With r2SCAN meta-GGA, we obtain for MoRu [Cmmm] a free-carrier plasma energy without interband screening of 5.07 eV, a minimum unscreened plasma energy over polarizations of 4.28 eV, a first (lowest) plasmon energy of 10.88 eV, a solar-weighted absorptance of an optically thick sample of 35 %, a visible light transmittance of a 10 nm film of 9 % and a width of the hyperbolic region of 0.00 eV.

Calculations on LaNi3AuGa [P2/m] with r2SCAN meta-GGA yield a free-carrier plasma energy without interband screening of 4.08 eV, a minimum unscreened plasma energy over polarizations of 3.37 eV, a first (lowest) plasmon energy of 13.22 eV, a negative of the ratio of the real to the imaginary part of the permittivity at 633 nm of 0.35, a solar-weighted absorptance of an optically thick sample of 37 % and a visible light transmittance of a 10 nm film of 26 %.

With r2SCAN meta-GGA, we obtain for Sc2CuAs [P2_1/m] a free-carrier plasma energy without interband screening of 2.95 eV, a minimum unscreened plasma energy over polarizations of 2.38 eV, a first (lowest) plasmon energy of 15.55 eV, a solar-weighted absorptance of an optically thick sample of 54 %, a visible light transmittance of a 10 nm film of 41 % and a width of the hyperbolic region of 0.00 eV.

Calculations on Sm3Tl5 [Cmcm] with r2SCAN meta-GGA yield a free-carrier plasma energy without interband screening of 2.92 eV, a minimum unscreened plasma energy over polarizations of 2.73 eV, a first (lowest) plasmon energy of 11.17 eV, a negative of the ratio of the real to the imaginary part of the permittivity at 633 nm of 0.13, a solar-weighted absorptance of an optically thick sample of 40 % and a visible light transmittance of a 10 nm film of 22 %.